the study of a defect (r2SCAN+rVV10, against HSE06's band edges) run on Ag2SiSe3 (Cmc21, no. 36), As-on-Se substitution (As_Se) finished: defect's formation energy in mid-gap, under the growth that favours it = 0.30 eV
the study of a defect (r2SCAN, against HSE06's band edges) run on enargite-type Cu3PSe4, Si-on-P substitution (Si_P) finished: defect's formation energy in mid-gap, under the growth that favours it = -0.04 eV
the study of a defect (r2SCAN+rVV10, against HSE06's band edges, with one trapped carrier's self-interaction removed) run on ordered Mg0.25Cd0.75Te (Amm2, no. 38), Bi-on-Te substitution (Bi_Te) finished: defect's formation energy in mid-gap, under the growth that favours it = 0.97 eV
the study of a defect (r2SCAN+rVV10, against HSE06's band edges, with one trapped carrier's self-interaction removed) run on Cd3Se2S (Cc), As on Se's site finished: defect's formation energy in mid-gap, under the growth that favours it = 1.02 eV
the study of a defect (r2SCAN, against HSE06's band edges) run on YSrLiS3 (Pnma, no. 62), H interstitial (H_i) finished: defect's formation energy in mid-gap, under the growth that favours it = 1.04 eV
the study of a defect (r2SCAN, against HSE06's band edges) run on beta-CdP2, C-on-P substitution (C_P) finished: defect's formation energy in mid-gap, under the growth that favours it = 2.13 eV
the study of a defect (r2SCAN+rVV10, against HSE06's band edges) run on Sr3N2 (Ia-3, no. 206), Ge-on-N substitution (Ge_N) finished: defect's formation energy in mid-gap, under the growth that favours it = 3.36 eV
the study of a defect (r2SCAN+rVV10, against HSE06's band edges, with one trapped carrier's self-interaction removed) run on Sn3Li2O7 (P-1, no. 2), Sb-on-Sn substitution (Sb_Sn) finished: defect's formation energy in mid-gap, under the growth that favours it = -0.70 eV